Pb3FeNb2O9 (P-3m1), same cell size and shape as Ba3FeNb2O9 by vdW-DF → DOS within ~0.4 eV of E_F 0.207 states/eV per atom, spin polarisation of the electronic states near the Fermi level -92.50 %, largest on-site spin moment 3.721 μ_B
FeAg3F7 (Cmmm), Br_F (2-fold site), 14.3% Br doping by DFT-PBEsol (remark: not the ground state) → DOS within ~0.4 eV of E_F 0.544 states/eV per atom, spin polarisation of the electronic states near the Fermi level -48.13 %, net spin magnetisation per cell 3.227 μ_B, largest on-site spin moment 2.224 μ_B
TaNi7 (P-6m2) by SG4 → DOS within ~0.4 eV of E_F 1.450 states/eV per atom
V2CrRh5 (Amm2), 100% unlike-species pairs, Amm2 ordering by DFT-PBEsol (remark: not the ground state) → DOS within ~0.4 eV of E_F 0.946 states/eV per atom, spin polarisation of the electronic states near the Fermi level -4.17 %, largest on-site spin moment 1.696 μ_B
MgTaPt2 (P4/mmm) by HSEsol → DOS within ~0.4 eV of E_F 0.288 states/eV per atom
Ti6C3S2 (C2/m), (100)-plane biaxial strain: -2% by DFT-r2SCAN → DOS within ~0.4 eV of E_F 0.476 states/eV per atom, ΔE vs. the undeformed cell 10.19 meV/atom, mean in-plane stress (negative in compression) -6.335 GPa
Fe3Pd2 (P4/mmm), Pt_Pd (site 2 of 2), 12.5% Pt doping by DFT-r2SCAN → DOS within ~0.4 eV of E_F 0.623 states/eV per atom, spin polarisation of the electronic states near the Fermi level -63.03 %, net spin magnetisation per cell 39.53 μ_B, largest on-site spin moment 3.305 μ_B
BaCa4Zn (P4/mmm) by HSE12s → DOS within ~0.4 eV of E_F 0.965 states/eV per atom
CoPd5 (R32) by optB88-vdW → DOS within ~0.4 eV of E_F 1.426 states/eV per atom, spin polarisation of the electronic states near the Fermi level -48.76 %, largest on-site spin moment 2.107 μ_B
LaCu2Ga3 (P6/mmm) by DFT-r2SCAN → DOS within ~0.4 eV of E_F 0.305 states/eV per atom
Sr2Au3Al6 (P31m), La_Sr, 1/6 substitution by r2SCAN+rVV10 → DOS within ~0.4 eV of E_F 0.394 states/eV per atom
Pb4Se3 (C2/m) by HISS → DOS within ~0.4 eV of E_F 0.290 states/eV per atom
Cu4Cd3PbBi4 (P-43m) by DFT-PBEsol → DOS within ~0.4 eV of E_F 0.341 states/eV per atom
Ti3Co4Cu (R-3m), V_Co× (next to 6 Co, 1 Cu and 7 Ti), supercell of 32 atoms by DFT-r2SCAN → DOS within ~0.4 eV of E_F 0.611 states/eV per atom
Mg2NiAl3 (P6_3/mmc) by DFT-PBEsol → DOS within ~0.4 eV of E_F 0.324 states/eV per atom
Ti2WSi3C6 (P3m1), same cell size and shape as Hf2WSi3C6 by DFT-HSE06 → DOS within ~0.4 eV of E_F 0.164 states/eV per atom